- Ag4MnSb2S6 [P21/c]: r2SCAN size of the Sb NMR quadrupolar coupling C_Q 321 MHz, highest NQR transition frequency for Sb 95.6 MHz
- Ti2TaGe [P4/mmm]: r2SCAN size of the Ta NMR quadrupolar coupling C_Q 1746 MHz, highest NQR transition frequency for Ta 374 MHz, V_zz(Ge) -1.96 ×10²¹ V/m², asymmetry parameter of the electric field gradient at Ge 0.00, size of the Ge NMR quadrupolar coupling C_Q 9.28 MHz, highest NQR transition frequency for Ge 1.55 MHz
- LaSrGe2 [Pmc21]: r2SCAN size of the La NMR quadrupolar coupling C_Q 43.9 MHz, highest NQR transition frequency for La 9.36 MHz
- Cu4ThSi3 [P4/mmm]: r2SCAN size of the Cu NMR quadrupolar coupling C_Q 9.54 MHz, highest NQR transition frequency for Cu 4.89 MHz
- AuPdNiMn [I-4m2]: r2SCAN size of the Ni NMR quadrupolar coupling C_Q 9.14 MHz, highest NQR transition frequency for Ni 4.57 MHz, V_zz(Pd) 2.42 ×10²¹ V/m², asymmetry parameter of the electric field gradient at Pd 0.00, size of the Pd NMR quadrupolar coupling C_Q 38.6 MHz, highest NQR transition frequency for Pd 11.6 MHz
- Rh2LaSbAs [P4/nmm]: r2SCAN size of the Sb NMR quadrupolar coupling C_Q 15.4 MHz, highest NQR transition frequency for Sb 4.61 MHz, V_zz(As) -7.27 ×10²¹ V/m², asymmetry parameter of the electric field gradient at As 0.00, size of the As NMR quadrupolar coupling C_Q 54.6 MHz, highest NQR transition frequency for As 27.3 MHz
- V2Eu2SrO8 [R-3m]: r2SCAN size of the Eu NMR quadrupolar coupling C_Q 542 MHz, highest NQR transition frequency for Eu 163 MHz, V_zz(V) -0.89 ×10²¹ V/m², asymmetry parameter of the electric field gradient at V 0.00, size of the V NMR quadrupolar coupling C_Q 1.12 MHz, highest NQR transition frequency for V 0.240 MHz
- SrFe3Ge2 [P63/mmc]: r2SCAN size of the Ge NMR quadrupolar coupling C_Q 8.78 MHz, highest NQR transition frequency for Ge 1.46 MHz